At the r2SCAN+SOC level, LaRhC₂ (#76) (remark: The undoped crystal's own electrons and holes change the coefficient by 10 μV/K or more up to 10²⁰ per cm³ at 300 K, up to 10²⁰ at 600 K and up to 10²¹ at 900 K, and the second set's often at heavier doping and lower temperature too. Those values hang on the gap, and on giving electrons and holes the same relaxation time. r2SCAN can close a real gap. HSE06 gives these bands a gap of 0.19 eV) shows an intrinsic Seebeck coefficient at room temperature of 34 μV/K, an intrinsic Seebeck coefficient at 600 K of 28 μV/K and an intrinsic Seebeck coefficient at 900 K of 19 μV/K. According to r2SCAN+rVV10 with HSE06 band edges, the Sb_Te defect in AgIn₂SbTe₂ (#36) (at the chemical potential limit most favorable to the defect) has a midgap formation energy of 0.13 eV. At the r2SCANh level, γ-Ba₄Ta₂O₉ (#176) shows a low-frequency dielectric constant of 16. At the G0W0@r2SCAN level, HgBe₃F₆ (#160) (gap: G0W0) shows a computed G0W0 direct quasiparticle gap of 6.86 eV. According to r2SCAN meta-GGA, Hf₆CuSn₂ (#189) has an average QTAIM charge of Hf of 0.93 e, an average QTAIM charge of Cu of -2.04 e and an average QTAIM charge of Sn of -1.78 e. According to MACE-MPA-0 (machine-learned potential), Cs₅CoSeO₂ (#123) has a lowest zone-center optical phonon frequency (negative if imaginary) of 14.90 cm⁻¹. According to r2SCAN+rVV10, C13H9N5O5Zn (C2/c) has a K/G of 2.52, a longitudinal speed of sound of 4.95 km s⁻¹, a transverse sound velocity of 2.52 km s⁻¹, an average sound velocity of 2.82 km s⁻¹, a Debye temperature θD of 397 K and a minimum lattice thermal conductivity of 1.2 W/m·K. According to r2SCAN meta-GGA, La₆Zn₅Si (#65) has a R(450 nm) of 57 %, a R(550 nm) of 60 %, a R(633 nm) of 61 % and a R(650 nm) of 61 %. According to r2SCAN meta-GGA, Rb₂Ca(CO₃)₂ (#166) has a me* (∥ ab) of 0.72 m0 and an electron effective mass along [001] of 1.5 m0. At the r2SCAN and HSE06 level, BaIrSbO₆ (#149) shows a largest longitudinal piezoelectric stress constant of 0.15 C m⁻², a largest longitudinal piezoelectric charge coefficient of 2.1 pC/N, a largest shear piezoelectric strain coefficient of 4.7 pC/N, an absolute hydrostatic piezoelectric constant dh of 0.0 pC/N, a piezoelectric voltage constant g33 maximized over crystal orientation of 18.8 mV m/N and a square of the maximum thickness-mode electromechanical coupling factor of 0.1 %. At the r2SCAN shifted to the HSE06 gap level, Zn₂InRuO₆ (#15) shows a computed offset of the absorption onset above the band gap of 0.05 eV, a direct absorption onset at α = 10 μm⁻¹ of 2.85 eV, an α_dir(589 nm) of 0.00 per μm and a η_max of an ideal 0.5 μm thick solar cell (direct transitions only) of 13.1 %. According to r2SCAN meta-GGA, Sr₂NiSbO₆ (#12) has a mean local plus induced spin moment per Ni atom of 1 μ_B. According to r2SCAN meta-GGA, Al₄SnS₇ (#7) (temperature: 600 K) has a median free path of the heat carriers of 19 nm, a κ-weighted median phonon speed of 2.3 km s⁻¹ and a τ_median of heat-conducting phonons of 8.0 ps. At the r2SCAN meta-GGA level, VRu₃Si (#63) shows a plasma energy of 2.93 eV, a r.m.s. Fermi speed of 2.87 ×10⁵ m/s, a resistivity–mean free path product (ρλ) of 17.6 ×10⁻¹⁶ Ω m², a minimum plasma frequency of 1.51 eV, a Drude plasma energy (maximum over directions) of 3.69 eV and a ρλ product along the best axis of 11.7 ×10⁻¹⁶ Ω m². According to r2SCAN meta-GGA, Y₃Ge₃Si₂ (#189) has a mean Bader basin volume V_Bader of Y of 16.1 Å³, a mean Bader basin volume V_Bader of Ge of 25.1 Å³ and a mean Bader basin volume V_Bader of Si of 21.7 Å³. According to r2SCAN with HSE06 band edges, Ga vacancy in In12Ga4Ir2O15 (Pnn2) (site 4c at 0.22 0.75 0.49) (remark: further charges may be stable; By its imaginary polar vibration the perfect crystal would distort at 0 K, and these numbers are for the undistorted form) has a (-1/-2) double acceptor level above the valence band of 0.40 eV, a (-1/-2) double acceptor level below the conduction band of 1.99 eV, a (-2/-3) triple acceptor level above the valence band of 0.60 eV and a (-2/-3) triple acceptor level below the conduction band of 1.79 eV.